Mg2WMoO6 (space group P1) by r²SCAN+U → unsigned on-site spin magnetic moment (W, w/ SOC) 0.41 Bohr magnetons, unsigned on-site spin magnetic moment (Mo, w/ SOC) 1.72 Bohr magnetons
V12CoSn3 (space group No. 47) by r²SCAN → unsigned on-site spin magnetic moment (Co, w/ SOC) 1.47 Bohr magnetons
Ti2PdAu2 (space group No. 63) by r²SCAN → unsigned on-site spin magnetic moment (Ti, w/ SOC) 0.74 Bohr magnetons
CsK2PuCl6 (space group R3) by r²SCAN+U → unsigned on-site spin magnetic moment (Pu, w/ SOC) 4.56 Bohr magnetons, total spin magnetic moment with spin-orbit coupling 4.85 μB per formula unit
Ti4RuBi2 (space group No. 140) by r²SCAN → unsigned on-site spin magnetic moment (Ti, w/ SOC) 0.42 Bohr magnetons, total spin magnetic moment with spin-orbit coupling 2.05 μB per formula unit
LaCoAuGe2 (space group I-4m2) by r²SCAN → unsigned on-site spin magnetic moment (Co, w/ SOC) 1.74 Bohr magnetons, total spin magnetic moment with spin-orbit coupling 1.71 μB per formula unit
YMn4Am3O12 (space group Pm) by r²SCAN+U → unsigned on-site spin magnetic moment (Mn, w/ SOC) 3.34 Bohr magnetons, unsigned on-site spin magnetic moment (Am, w/ SOC) 5.17 Bohr magnetons, total spin magnetic moment with spin-orbit coupling 1.27 μB per formula unit
Tl2PbPuCl8 (space group P2/m) by r²SCAN+rVV10 → unsigned on-site spin magnetic moment (Pu, w/ SOC) 3.67 Bohr magnetons, total spin magnetic moment with spin-orbit coupling 3.84 μB per formula unit
Sr2RuSbO6 (space group No. 14) by r²SCAN → unsigned on-site spin magnetic moment (Ru, w/ SOC) 0.63 Bohr magnetons
CuNi2SbO6 (space group No. 1) by r²SCAN+U → unsigned on-site spin magnetic moment (Cu, w/ SOC) 0.72 Bohr magnetons
Ba2BiMnO6 (space group No. 225) by r²SCAN+U → unsigned on-site spin magnetic moment (Mn, w/ SOC) 3.15 Bohr magnetons
Rb2ThPaTe4 (space group No. 10) by r²SCAN+rVV10 → unsigned on-site spin magnetic moment (Pa, w/ SOC) 1.37 Bohr magnetons
K3MnSc3Te8 (space group No. 166) by r²SCAN+rVV10 → unsigned on-site spin magnetic moment (Mn, w/ SOC) 3.96 Bohr magnetons, total spin magnetic moment with spin-orbit coupling 3.43 μB per formula unit
Tl2VF6 (space group No. 12) by r²SCAN+U → unsigned on-site spin magnetic moment (V, w/ SOC) 0.78 Bohr magnetons, total spin magnetic moment with spin-orbit coupling 1.00 μB per formula unit
CoRhSb2 (space group No. 164) by r²SCAN → unsigned on-site spin magnetic moment (Co, w/ SOC) 0.72 Bohr magnetons
Y2FePt9 (space group No. 123) by r²SCAN → unsigned on-site spin magnetic moment (Fe, w/ SOC) 3.62 Bohr magnetons, total spin magnetic moment with spin-orbit coupling 5.01 μB per formula unit
KPaBr5 (space group No. 15) by r²SCAN+rVV10 → unsigned on-site spin magnetic moment (Pa, w/ SOC) 0.89 Bohr magnetons
YAm2TaO6 (space group No. 14) by r²SCAN → unsigned on-site spin magnetic moment (Am, w/ SOC) 5.90 Bohr magnetons
Na3PaPu2N6 (space group No. 12) by r²SCAN → unsigned on-site spin magnetic moment (Pu, w/ SOC) 2.90 Bohr magnetons
PbPdF5 (space group No. 15) by r²SCAN → unsigned on-site spin magnetic moment (Pd, w/ SOC) 0.48 Bohr magnetons
CsCrP2TeS6 (space group C2) by r²SCAN+rVV10 → unsigned on-site spin magnetic moment (Cr, w/ SOC) 2.72 Bohr magnetons
U2Al3C4 (space group No. 194) by r²SCAN → unsigned on-site spin magnetic moment (U, w/ SOC) 1.37 Bohr magnetons
KNaPaF6 (space group No. 147) by r²SCAN → unsigned on-site spin magnetic moment (Pa, w/ SOC) 0.75 Bohr magnetons
Hf3Zr3MnSn2 (space group No. 189) by r²SCAN → unsigned on-site spin magnetic moment (Mn, w/ SOC) 2.58 Bohr magnetons
Mg2TaMoO6 (space group No. 11) by r²SCAN+U → unsigned on-site spin magnetic moment (Mo, w/ SOC) 1.70 Bohr magnetons
Al2TiI4Br4 (space group No. 12) by r²SCAN+U+rVV10 → unsigned on-site spin magnetic moment (Ti, w/ SOC) 1.63 Bohr magnetons
HfMn6GaSn5 (space group P-6m2) by r²SCAN → unsigned on-site spin magnetic moment (Mn, w/ SOC) 3.47 Bohr magnetons
K5IrO6 (space group No. 12) by r²SCAN → unsigned on-site spin magnetic moment (Ir, w/ SOC) 0.68 Bohr magnetons
TlCrF4 (space group C2/c) by r²SCAN+U → unsigned on-site spin magnetic moment (Cr, w/ SOC) 2.37 Bohr magnetons
LaMn2Pt3 (space group No. 191) by r²SCAN → unsigned on-site spin magnetic moment (Mn, w/ SOC) 3.89 Bohr magnetons, unsigned on-site spin magnetic moment (Pt, w/ SOC) 0.25 Bohr magnetons, total spin magnetic moment with spin-orbit coupling 8.36 μB per formula unit
RbCrOsO6 (space group No. 149) by r²SCAN → unsigned on-site spin magnetic moment (Cr, w/ SOC) 1.96 Bohr magnetons
Na2Cr2PuS6 (space group C2/m) by r²SCAN → unsigned on-site spin magnetic moment (Cr, w/ SOC) 2.77 Bohr magnetons, unsigned on-site spin magnetic moment (Pu, w/ SOC) 3.95 Bohr magnetons, total spin magnetic moment with spin-orbit coupling 9.84 μB per formula unit